SrBi(BO3)2 (space group #15)
functional: DFT-r2SCAN
hull distance: 63 meV atom⁻¹
atomization energy per atom: 5.67 eV per atom
density of states at the Fermi level: 0.28 per eV per atom
γ_band: 6.6 mJ/(mol K²)
crystal density: 5.19 g/cm3
energy of formation including the spin-orbit interaction: -2.262 eV per atom